Simulation summary

With r2SCAN meta-GGA, we obtain for La₅Sn₃P (P6₃/mcm) a total solar absorptance of an opaque surface of 54 %, a fraction of daylight transmitted by a 10-nm-thick film of 28 %, a hyperbolic bandwidth of 0.00 eV and an average interband ε₂ between 800 and 2500 nm of 22.
Calculations on RhNb₃S₆ (P6₃22) with r2SCAN meta-GGA yield a total solar absorptance of an opaque surface of 59 %, a fraction of daylight transmitted by a 10-nm-thick film of 39 %, a hyperbolic bandwidth of 0.00 eV and an average interband ε₂ between 800 and 2500 nm of 16.